DFT results

AuAg₆Sb (P4/mmm, #123) / r²SCAN / states at the Fermi level 0.29 per eV per atom
Au5Ga4 (I4/m) / r²SCAN / states at the Fermi level 0.32 per eV per atom
PdAg2Au3 (Fddd) / r²SCAN / states at the Fermi level 0.26 per eV per atom
Au₆Ba₂GeSi (C2/m, #12) / r²SCAN / states at the Fermi level 0.35 per eV per atom
InPdSm (P-62m, #189) / r²SCAN / states at the Fermi level 0.88 per eV per atom
LaSbSe (Imm2, #44) / r2SCAN+rVV10 / states at the Fermi level 0.056 per eV per atom
IrThBC (P4/nmm, #129) / r²SCAN / states at the Fermi level 0.23 per eV per atom
EuAu2(SO4)4 (C2/m) / r²SCAN / states at the Fermi level 0.31 per eV per atom
CuNi₂CoN (P4/mmm, #123) / r²SCAN / states at the Fermi level 0.57 per eV per atom
GaCuIrCa₂ (Imm2, #44) / r²SCAN / states at the Fermi level 0.44 per eV per atom
SnCoSc (P-62m, #189) / r²SCAN / states at the Fermi level 0.40 per eV per atom
SnCu₂Te₃ (Cc, #9) / r2SCAN+rVV10 / states at the Fermi level 0.054 per eV per atom
IrPd₂Te₄ (C2/m, #12) / r²SCAN / states at the Fermi level 0.49 per eV per atom
TiFeRh4Zn2 (P4/mmm) / r²SCAN / states at the Fermi level 0.18 per eV per atom
Ag₂LiCl₆ (P2₁/c, #14) / r2SCAN+rVV10 / states at the Fermi level 0.49 per eV per atom
Ti2CoZn2 (I4/mmm) / r²SCAN / states at the Fermi level 0.61 per eV per atom